| compound | space group | case | functional | result |
|---|---|---|---|---|
| Sc2Pd12Ge7 | P-6 | - | r2SCAN meta-GGA | volume per atom 16 Å3/atom |
| Ti4AgCu3Al4 | Amm2, #38 | neutral Cu vacancy defect (v_Cu) (site 2 of 2), 36-site supercell | r2SCAN meta-GGA | DOS within ~0.4 eV of EF 0.532 states/eV per atom; near-EF spin polarization -1.30 %; net spin magnetisation per cell 15.82 μ_B; maximum spin magnetic moment on a single atom 1.225 μ_B |